| Formula | Space group | System | Theory | Average C_abs/V of a small sphere in water (λ = 400–700 nm) [μm² per μm³] | Average C_abs/V of a small sphere in water (λ = 700–1350 nm) [μm² per μm³] | Mean imaginary relative permittivity ε″ due to interband transitions in the 800–2500 nm range |
|---|---|---|---|---|---|---|
| Ca3 Ge4 Zn4 | Immm | wavelength: 920, thickness: 10 | r2SCAN meta-GGA | 8.5 | 3.3 | 15.5 |